Computed values

DFT-r2SCAN gives BiPtSbO6 in P-31c an energy above hull (E_hull) of 7 meV per atom, a cohesion energy of 4.27 eV per atom, a theoretical density of 8.59 g/cc and a ΔE_f with SOC of -1.159 eV per atom.

DFT-r2SCAN predicts that Na2PdNpO6 in R-3 has an energy above hull (E_hull) of 45 meV per atom, a cohesion energy of 4.74 eV per atom, a theoretical density of 6.60 g/cc and a ΔE_f with SOC of -2.012 eV per atom.

DFT-r2SCAN gives LaMg2Al2 in I4/mmm an interband contribution to ε_2 at 3 eV of 12 and an interband contribution to ε_2 at 5 eV of 4.8.

DFT-r2SCAN gives RhIrZnSi in F-43m a per-atom electron population of the occupied Rh(4d) states of 8.6, a normalized first moment of the occupied Rh 4d projected density of states about E_F of -3.67 eV, a per-atom electron population of the occupied Ir(5d) states of 8.3, a normalized first moment of the occupied Ir 5d projected density of states about E_F of -3.95 eV, a per-atom electron population of the occupied Zn(3d) states of 10 and a normalized first moment of the occupied Zn 3d projected density of states about E_F of -8.21 eV.

DFT-HSE06 predicts that the random-alloy phase of Mo(S1−xSex)2 (x = 0.3715) in R3m has a calculated band gap of 1.47 eV.

r2SCAN+rVV10 predicts that NiPt3Te8 in C2/m has a V_zz at the Ni nucleus of 1.01 ×10²¹ V/m², an electric field gradient asymmetry η at the nickel nucleus of 0.01, a magnitude of the Ni quadrupole coupling constant of 3.96 MHz and a highest NQR transition frequency for Ni of 1.98 MHz.

PET-OMat-S (machine-learned potential) gives Cs2LaScCd2S6 in C2/m (superlattice with 1/1 periodicity) an elastic Debye temperature θ_D of 199.7 K.

DFT-r2SCAN gives Se on As's site next to interstitial H in zinc-blende GaAs in F-43m a transition level ε(2+/0) measured from the VBM of 0.13 eV.

r2SCAN+rVV10 predicts that CoTaSe2 in P21/c has a Drude plasma energy ħΩ_p of 0.43 eV, a square root of the mean-square Fermi velocity of 1.42 ×10⁵ m/s, a ρ_0 × λ of 408 ×10⁻¹⁶ Ω m², a minimum plasma frequency of 0.35 eV, a largest principal value of ω_p of 0.53 eV and a resistivity–mean free path product along the best axis of 291 ×10⁻¹⁶ Ω m².

DFT-r2SCAN predicts that Ni4Ge3Si in P21/m has a V/N of 12.9 Å3/atom.

DFT-r2SCAN predicts that Cs2ThF6 in Immm has a density of states effective mass for electrons of 1.8 mₑ, an effective conduction band density of states (300 K) of 6.1e+19 cm⁻³, an energy distance from the lowest conduction band to the next of 0.22 eV, a m_h of 7.8 mₑ, a DOS effective mass m*_DOS (holes) of 12 mₑ and a N_V (300 K) of 1e+21 cm⁻³.

DFT-r2SCAN gives Ta2Ir2SnGe in Pm an average Bader volume of Ta of 14.8 Å^3, an average Bader volume of Ir of 23.6 Å^3, an average Bader volume of Sn of 19.1 Å^3 and an average Bader volume of Ge of 16.9 Å^3.

DSH predicts that K2AgAuO2 in C2/m has a calculated band gap of 4.06 eV.

DFT-r2SCAN gives YPd3Ga4 in P4/mmm an unscreened Drude ħω_p of 6.44 eV, a lowest of the three principal unscreened plasma energies of 5.10 eV, a first (lowest) plasmon energy of 13.49 eV, a −ε_1/ε_2 at 633 nm of 1.1, a solar absorptance of an opaque sample of 27 % and a luminous transmittance of a 10 nm thick film of 39 %.

DFT-r2SCAN predicts that Hf2AlSi2 in P4/mbm has a magnetic moment of 0.00 Bohr magnetons per atom.

DFT-r2SCAN predicts that ZrP2 in Pnma has an elastic stiffness C11 of 229 GPa, an elastic stiffness C12 of 66.2 GPa, an elastic stiffness C13 of 74.8 GPa, an elastic stiffness C22 of 245 GPa, an elastic stiffness C23 of 75.1 GPa and an elastic stiffness C33 of 283 GPa.